Computed values

TlLaIn2Cl6 (R3) by r2SCAN+rVV10 → shortest La–Cl distance 2.79 Å, shortest In–Cl distance 2.93 Å, shortest Tl–Cl distance 3.10 Å
MnZr(AsO4)2 (I-4m2) by r2SCAN+U → shortest As–O distance 1.68 Å, shortest Zr–O distance 2.15 Å, shortest Mn–O distance 2.19 Å
Sr3Zn9Ga2 intermetallic (Immm, No. 71) by DFT-r2SCAN → shortest Zn–Ga distance 2.60 Å, dNN(Zn–Zn) 2.63 Å, shortest Sr–Zn distance 3.16 Å
olivine-type Mg2GeSe4 by DFT-r2SCAN → shortest Ge–Se distance 2.33 Å, shortest Mg–Se distance 2.69 Å
Na2Co(PO4)F (P63/m) by r2SCAN+U → shortest P–O distance 1.53 Å, shortest Co–O distance 2.01 Å, shortest Co–F distance 2.14 Å, shortest Na–F distance 2.31 Å, shortest Na–O distance 2.33 Å
In7GaO12 (C2/c) by DFT-r2SCAN → shortest Ga–O distance 2.01 Å, shortest In–O distance 2.11 Å
AuP2O6 (C2/c, No. 15) by DFT-r2SCAN → shortest P–O distance 1.49 Å, shortest Au–O distance 2.12 Å
barium actinium sulfide Ba3AcS4 (Cmmm, No. 65) by r2SCAN+rVV10 → shortest Ac–S distance 3.04 Å, shortest Ba–S distance 3.15 Å
lithium cobalt iron oxide LiCoFeO4 (Imma, No. 74) by r2SCAN+U → shortest Fe–O distance 1.86 Å, shortest Co–O distance 1.91 Å, shortest Li–O distance 1.92 Å
palladium selenide Pd2Se3 (Pmmn, No. 59) by r2SCAN+rVV10 → dNN(Se–Se) 2.38 Å, shortest Pd–Se distance 2.44 Å
Rb2SnF6 (P-3m1) by DFT-r2SCAN → shortest Sn–F distance 1.98 Å, shortest Rb–F distance 2.92 Å
Ca4PdZn3 intermetallic (Pmm2, No. 25) by DFT-r2SCAN → shortest Pd–Zn distance 2.58 Å, dNN(Zn–Zn) 2.59 Å, shortest Ca–Pd distance 3.04 Å, shortest Ca–Zn distance 3.07 Å
manganese cobalt arsenide MnCoAs2 (P-3m1, No. 164) by DFT-r2SCAN → shortest Co–As distance 2.41 Å, shortest Mn–As distance 2.60 Å
CsRbSiSe2S (C2/m, No. 12) by r2SCAN+rVV10 → shortest Si–S distance 2.21 Å, shortest Si–Se distance 2.21 Å, shortest Rb–Se distance 3.39 Å, shortest Cs–Se distance 3.58 Å
HfPd4Al3 (R-3m) by DFT-r2SCAN → shortest Pd–Al distance 2.58 Å, shortest Hf–Pd distance 2.76 Å
Y4Mg3Ru2 intermetallic (P2/m, No. 10) by DFT-r2SCAN → dNN(Ru–Ru) 2.46 Å, shortest Y–Ru distance 2.73 Å, shortest Mg–Ru distance 2.87 Å
MgSO3 (R-3) by DFT-r2SCAN → shortest S–O distance 1.54 Å, shortest Mg–O distance 2.07 Å
gallium fluoride GaF3 (Cmcm, No. 63) by DFT-r2SCAN → shortest Ga–F distance 1.89 Å
rubidium thallium antimonide RbTlSb (C2/m, No. 12) by r2SCAN+rVV10 → dNN(Sb–Sb) 2.94 Å, shortest Tl–Sb distance 3.15 Å, shortest Rb–Sb distance 3.63 Å
copper palladium oxide CuPdO2 (Pmna, No. 53) by DFT-r2SCAN → shortest Cu–O distance 1.95 Å, shortest Pd–O distance 2.02 Å
La2Mg4NiPd intermetallic (Amm2, No. 38) by DFT-r2SCAN → shortest Mg–Ni distance 2.76 Å, shortest Mg–Pd distance 2.81 Å, shortest La–Ni distance 2.86 Å, shortest La–Pd distance 2.91 Å
YCu3Zn2 (Cmmm) by DFT-r2SCAN → dNN(Cu–Cu) 2.51 Å, shortest Cu–Zn distance 2.53 Å, shortest Y–Cu distance 2.92 Å
Sc4Rh2AgIn (R-3m) by DFT-r2SCAN → shortest Sc–Ag distance 2.82 Å, shortest Sc–Rh distance 2.86 Å, shortest Sc–In distance 2.93 Å
rock-salt RbF (Fm-3m) by DFT-r2SCAN → shortest Rb–F distance 2.82 Å